Formula & Space group & Theory & Remark & Pugh's ductility index (B/G) & Longitudinal sound velocity [km/s] & Sound velocity v$_T$ (shear mode) [km/s] & Debye velocity [km/s] & Debye temperature θ$_D$ [K] & Minimum lattice thermal conductivity κ$_{min}$ [W/m-K] \\
\hline
LaMgNiGe2 & P4/nmm & r²SCAN & metallic, and in good metals electrons carry most of the heat & 1.56 & 5.07 & 2.98 & 3.30 & 365 & 0.84 \\